{"formula": "CrP3O9", "sg": "No. 14", "xc": "HSE06", "sizes of the largest moments within atomic spheres (Cr) [μB]": 2.45}
{"formula": "VTl2Cl5F", "sg": "No. 107", "xc": "HSE06", "sizes of the largest moments within atomic spheres (V) [μB]": 0.76}
{"formula": "Ba3LaTi4O12 (barium lanthanum titanium oxide)", "sg": "No. 123", "xc": "HSE06", "sizes of the largest moments within atomic spheres (Ti) [μB]": 0.18}
{"formula": "PtSc6O12", "sg": "R-3", "xc": "HSE06", "sizes of the largest moments within atomic spheres (Pt) [μB]": 0.66, "sizes of the largest moments within atomic spheres (O) [μB]": 0.16}